Simulation summary

r²SCAN+rVV10 gives a cubic AlP(110)/orthorhombic Ag2GeS3(100) junction a W_sep of 0.69 J/m², a shortest distance across the interface of 2.30 Å and an interface dipole of 0.31 eV.

r²SCAN+rVV10 predicts that P63/mmc Mo2GaC(0001) on I-42d CuAlTe2(103) (remark: this method failed a lab check: work of separation) has a W_sep of 2.81 J/m².

r²SCAN+rVV10 gives a tetragonal BaSe3(100)/pyrochlore La2Zr2O7(110) junction, coincidence cell 2 a W_sep of 0.462 J/m², a shortest distance across the interface of 2.31 Å and an interface dipole of 1.37 eV.

r²SCAN+rVV10 predicts that C2/m NbAs2(20-1) on P63/mmc Mg(0001) has a W_sep of 1.97 J/m², a shortest distance across the interface of 2.57 Å and a ΔΦ (NbAs2 relative to Mg) of 1.20 eV.